triclinic Cr$_{3}$F$_{7}$ in P$\bar{1}$, No. 2 by r²SCAN+U → cell volume (Z = 1) 129.1 Å³
monoclinic AcPr$_{2}$Rb$_{3}$Te$_{6}$ in C2/m, No. 12 by r²SCAN+rVV10 → unit cell volume (24 atoms) 974.6 Å³, volume per atom 40.61 Å³
triclinic C$_{16}$H$_{14}$Cl$_{2}$Mo$_{2}$N$_{6}$O$_{5}$ in P$\bar{1}$, No. 2 by r²SCAN+rVV10 → conventional cell volume (45 atoms) 522.4 Å³
Ni in Im-3m by DFT-LDA (remark: doubtful) → cell volume V 20.15 Å³, number of atoms in the cell 2
triclinic SbTeSe$_{4}$ in P$\bar{1}$, No. 2 by r²SCAN+rVV10 → volume of the conventional unit cell (12 atoms) 389.6 Å³
orthorhombic Al$_{2}$GaMgSr in Imm2, No. 44 by r2SCAN meta-GGA → unit cell volume 228.2 Å³, number of atoms in the cell 10
RbK3Tl4Cl8 in R-3m by r²SCAN+rVV10 → volume of the unit cell (hexagonal axes) 1532 Å³, number of formula units Z 3, volume per atom 31.91 Å³
Ag2BaSnSe4 in I222 by r²SCAN+rVV10 → unit-cell volume (Z = 2) 444.5 Å³
monoclinic stannane in C2/c, No. 15 by rev-vdW-DF2 → cell volume (Z = 4) 318.6 Å³, volume per atom 15.93 Å³
TaCu2Al5 in I4/mmm by r2SCAN meta-GGA → cell volume (16 atoms) 230.0 Å³
monoclinic Tl$_{2}$ZnNa$_{6}$ in C2/m, No. 12 by DFT (PBEsol) → volume of the conventional unit cell (18 atoms) 517.7 Å³, volume per atom 28.76 Å³
cubic GaFeRuCr in F$\bar{4}$3m, No. 216 by WC → unit cell volume 194.5 Å³, number of atoms in the cell 16
MnHfBr6 in R-3 by DFT (PBEsol) → volume of the conventional unit cell (hexagonal axes, Z = 3) 662.3 Å³
rhombohedral Pb$_{4}$CuSe$_{4}$S$_{4}$ in R3m, No. 160 by DFT (PBE) → volume of the conventional unit cell (hexagonal axes) 1078 Å³, number of formula units Z 3
cubic palladium ditelluride in Pa$\bar{3}$, No. 205 by r2SCAN meta-GGA → unit cell volume (12 atoms) 296.0 Å³, volume per atom 24.67 Å³
orthorhombic CoBrCl in Pmm2, No. 25 by r²SCAN+rVV10 → cell volume 76.14 Å³, number of formula units Z 1
orthorhombic ZnGeCS in Pmm2, No. 25 by rev-vdW-DF2 → volume of the conventional unit cell (Z = 1) 63.21 Å³
orthorhombic PdCu$_{2}$PtLa$_{4}$ in Pmm2, No. 25 by HSE12s → unit cell volume 208.5 Å³, number of atoms in the cell 8
orthorhombic Co$_{7}$Fe in Cmmm, No. 65 by MEAM (force field) → unit cell volume 179.0 Å³, number of atoms in the cell 16, volume per atom 11.19 Å³
trigonal InFe$_{2}$ in P$\bar{3}$m1, No. 164 by DFT-LDA → cell volume V 40.42 Å³, number of formula units Z 1, volume per atom 13.47 Å³
cubic yttrium platinum antimonide in F$\bar{4}$3m, No. 216 by r2SCAN meta-GGA → volume of the conventional unit cell 285.5 Å³, number of atoms in the cell 12
tetragonal ReNb$_{8}$ in I4/mmm, No. 139 by GFN1-xTB (tight binding) → volume of the conventional unit cell 331.7 Å³, number of formula units Z 2, volume per atom 18.43 Å³
rhombohedral NbTaK$_{2}$O$_{6}$ in R3m, No. 160 by DFT (PBEsol) → volume of the unit cell (hexagonal axes) 382.1 Å³, number of formula units Z 3
tetragonal PtNiNb in I4mm, No. 107 by r2SCAN meta-GGA → unit cell volume 88.08 Å³, number of atoms in the cell 6
orthorhombic ZrHgCu$_{2}$Se$_{2}$Te$_{2}$ in Fmm2, No. 42 by Hartree-Fock → volume of the conventional unit cell 1049 Å³, number of formula units Z 4
orthorhombic Pb$_{5}$Se$_{2}$Te$_{3}$ in Immm, No. 71 by DFT (PBEsol) → unit cell volume 628.3 Å³, number of formula units Z 2
trigonal molybdenum sulfide selenide in P$\bar{3}$m1, No. 164 by r²SCAN+rVV10 → volume of the unit cell 117.1 Å³, number of formula units Z 2
rhombohedral rubidium metaborate in R$\bar{3}$c, No. 167 by r²SCAN+D3 → cell volume (hexagonal axes, 72 atoms) 1135 Å³
rhombohedral Nb$_{2}$PTe$_{2}$ in R$\bar{3}$m, No. 166 by r²SCAN+rVV10 → volume of the unit cell (hexagonal axes, Z = 3) 347.6 Å³, volume per atom 23.17 Å³
MoP in P-6m2 by r2SCAN meta-GGA → unit cell volume (2 atoms) 28.84 Å³
rhombohedral Ga$_{30}$CdP$_{30}$S in R3, No. 146 by r²SCANh → volume of the conventional unit cell (hexagonal axes, 186 atoms) 3778 Å³
AgIrS2 in R-3m by r2SCAN meta-GGA → cell volume (hexagonal axes) 235.3 Å³, number of atoms in the cell 12, volume per atom 19.61 Å³